Calculated properties

According to PBEsol, BaAg₂HfSeS₃ (P1) (remark: doubtful) has a low-frequency dielectric constant of 15.3.

At the r2SCAN level, the v_Ba (q = 0) defect in Ba₃FeN₃ (P6₃/m) (μ_Ba at the Ba-rich limit) shows an unrelaxed formation energy E_f of 3.27 eV and a Δμ_tot of 1.9 Bohr magnetons.

At the r2SCAN level, Zr₂Ta₄C₃As₃ (C2/c) shows an average Bader charge of Zr of 1.75 e, an average Bader charge of Ta of 1.61 e, an average Bader charge of C of -2.04 e and an average Bader charge of As of -1.27 e.

At the r2SCAN level, WMo₃B₄ (Amm2) shows a DOS at EF with SOC of 0.42 per eV per atom.

At the r2SCAN level, Hf2Ni (I4/mcm) shows a shear modulus μ of 24 GPa and a Young's modulus of 68 GPa.

At the HSE06 level, N on Te's site in Be5Te3Se2 (I-4m2) (site 2c at 0 0.5 0.25) shows an E(0/-) - E_VBM of 0.11 eV and an E_CBM - E(0/-) of 2.55 eV.

At the HSE06 level, NdZnAsO (P4/nmm) shows an intrinsic carrier density at 900 K of 3.8e+15 cm^-3.

At the r2SCAN+rVV10 level, YbOCl (ytterbium oxychloride) (R3̄m) shows a B/G ratio of 1.88, a longitudinal speed of sound of 3.36 km/s, a transverse wave speed cT of 1.88 km/s, a mean sound speed of 2.09 km/s, a ΘD of 236 K and a κL,min of 0.57 W m⁻¹ K⁻¹.